formula; space group; system; method; remark; result
Ge(oP32); -; -; r²SCAN; -; mean atoms-in-molecules (AIM) charge on Ge 0.00 e
β-PaH₃; Pm-3n; -; r²SCAN; -; DOS(EF) 0.78 per eV per atom
orthorhombic CuRhGeS₄; Imma; -; r²SCAN; -; "ΔE_hull 0.0 meV/atom; cohesive energy per atom 4.13 eV/atom; density 5.05 g/cm3"
orthorhombic CsAu₂PSe₄; I222; at p = 1.5 GPa; HSE; -; calculated lowest direct bandgap 2.107 eV
orthorhombic Mg₂OS; Pmmn; -; r²SCAN; -; effective mass of electrons 0.47 m_0
BaPd(111) [Cmcm] deposited on SrNb₆O₁₆(010) [Amm2]; -; -; r2SCAN+rVV10; -; "shortest interatomic distance across the interface 2.52 Å; dipole-induced potential shift at the interface -3.19 eV"
tetragonal Mg₂Pt₄AlSi₃; P-4m2; -; r²SCAN; -; heat of formation -0.75 eV/atom
triclinic Mg₅Al; P1; -; r²SCAN; metallic, and in good metals electrons carry most of the heat; "K/G 2.15; P-wave velocity VP 6.10 km/s; sound velocity vT (shear mode) 3.27 km/s; Debye-averaged speed of sound 3.65 km/s; characteristic Debye temperature Θ 392 K; minimum phonon thermal conductivity 0.92 W/m-K"
triclinic MgAl₂VO₆; P1; -; HSE; -; calculated VBM–CBM gap 3.09 eV
tetragonal Zn₅SeS₄; I-4m2; F substitutional on S (FS), Wyckoff position 4f (0, 0.5, 0.05); HSE; -; "charge-state transition level (+1/-1) referenced to the VBM 2.43 eV; charge-state transition level (+1/-1) under the CBM 0.62 eV"
triclinic C₁₂H₁₅ClN₄O₇; P-1; -; r2SCAN+rVV10; -; "⟨V_Bader⟩(C) 7.7 Å³; ⟨V_Bader⟩(H) 3.2 Å³; ⟨V_Bader⟩(O) 18.0 Å³; ⟨V_Bader⟩(N) 14.8 Å³; ⟨V_Bader⟩(Cl) 26.7 Å³"
cubic PtSnSe; P2₁3; -; r²SCAN; -; "rms atomic displacement of platinum per Cartesian direction at 298 K 0.065 Å; rms atomic displacement of tin per Cartesian direction at 298 K 0.072 Å; rms atomic displacement of selenium per Cartesian direction at 298 K 0.070 Å"
monoclinic Ag₈Zn₂Al; C2/m; -; r²SCAN; -; "interband part of Im ε(ω) at a photon energy of 3 eV 6.3; interband part of Im ε(ω) at a photon energy of 5 eV 3.5"
monoclinic La₂Co₂In₂C; C2/m; -; r²SCAN; -; "absolute value of the nuclear quadrupole coupling constant of cobalt 34.1 MHz; highest pure quadrupole resonance frequency of cobalt 7.09 MHz; electric field gradient Vzz at In -11.7 ×10²¹ V/m²; asymmetry parameter of the electric field gradient at In 0.90; absolute value of the nuclear quadrupole coupling constant of indium 218 MHz; highest pure quadrupole resonance frequency of indium 33.9 MHz"
trigonal Mg₂Ga₂Te₂S₃; P-3m1; -; r2SCAN+rVV10; -; "averaged Mg self-IFC 66 N/m; averaged Ga self-IFC 170 N/m; averaged Te self-IFC 129 N/m; averaged S self-IFC 112 N/m"
C18H10Cl2O2; P-1; -; r2SCAN+rVV10; -; volume per atom 10.5 Å³ per atom
orthorhombic K₂C₃O₃N₃H; Cmcm; -; r²SCAN; -; net spin moment 0.00 μB/atom
monoclinic Cd₈S₆TeSe; Pm; -; TM; -; effective mass of electrons 0.10 m_0
orthorhombic Sr₂GeO₄; Fddd; +1.6% [100] uniaxial strain, lateral dimensions fixed; rigid-ion Morse (force field); -; "E_strain 1.499 meV/atom; σ (uniaxial, tension positive) 1.776 GPa"
orthorhombic Ag₂PdO₂; Immm; biaxially strained by -2% in the (010) plane; DFT-LDA; -; "E_strain 7.209 meV/atom; ⟨σ∥⟩ (tension positive) -4.801 GPa"
monoclinic Mg₇Al₂₂O₄₀; Cm; -; r²SCAN; -; "elastic modulus c44 99.7 GPa; elastic modulus c55 94.1 GPa; elastic modulus c66 127 GPa; elastic modulus c15 36.0 GPa; elastic modulus c25 -38.4 GPa; elastic modulus c35 -6.6 GPa"
orthorhombic Ba₂Nd₂Co₄O₁₁; Pmmm; -; r²SCAN; 4f levels left out; "ΔE_hull 26 meV/atom; density 6.85 g/cm3; M_tot (excl. 4f) 0.00 μB per formula unit"
monoclinic Na₃LiCe₂S₆; C2/m; -; r²SCAN; -; "ΔE_hull 8 meV/atom; cohesive energy per atom 4.33 eV/atom; density 3.33 g/cm3"
orthorhombic TiVB₂; Amm2; -; r²SCAN; -; "B–B nearest-neighbor distance 1.79 Å; distance between the nearest vanadium and boron atoms 2.27 Å; distance between the nearest titanium and boron atoms 2.30 Å"